DFT results

With r²SCAN+SOC, we obtain for PbHgAu2Te4 (I-42m) a cell volume V (Z = 2) of 543.9 Å³.
Calculations on Ta2NiMo6 (C2/m) with r²SCAN yield a cell volume of 282.1 Å³ and a number of formula units Z of 2.
Calculations on BiAu4Pr (F-43m) with r²SCAN yield a volume of the unit cell of 523.9 Å³, a number of atoms in the cell of 24 and a volume per atom of 21.83 Å³.
Calculations on In2NP (R3m) with optB88-vdW yield a volume of the conventional unit cell (hexagonal axes, 12 atoms) of 255.0 Å³ and a volume per atom of 21.25 Å³.